Task: estimate the DFT (LDA) result for 1T-LiTiS<sub>2</sub> (remark: doubtful: it includes the strain energy of another functional's geometry).
Answer: formation energy from the elements -1.61 eV atom⁻¹

Task: estimate the r²SCAN+rVV10 result for Rb<sub>7</sub>TlGe<sub>7</sub>SiTe<sub>12</sub> (R3, #146).
Answer: calculated band gap E<sub>g</sub> 1.51 eV

Task: estimate the DFT (r2SCAN) result for YRh<sub>3</sub>Sn<sub>2</sub> (P6mm, #183).
Answer: plasma frequency 4.50 eV, v<sub>F</sub>,rms 8.05 ×10⁵ m/s, bulk resistivity × electron mean free path 20.1 ×10⁻¹⁶ Ω m², min. plasma freq. 3.00 eV, highest plasma frequency ω<sub>p</sub> in any direction 6.55 eV and figure of merit ρλ along the optimal transport axis 10.2 ×10⁻¹⁶ Ω m²

Q: What does DFT (r2SCAN) give for Sc<sub>3</sub>CuO (Cmcm, #63)?
A: The plasma frequency is 2.4 eV, the Fermi-surface rms of the electron group velocity is 0.19 ×10⁶ m/s, the electron–phonon coupling-weighted log-average phonon energy ħω_log is 20 meV, the α²F(ω)/ω-weighted RMS phonon energy is 24 meV, the Eliashberg function moment 2∫ω α²F(ω) dω is 300 meV² and the phonon energy at which the cumulative electron-phonon coupling λ(ω) reaches half its total is 21 meV.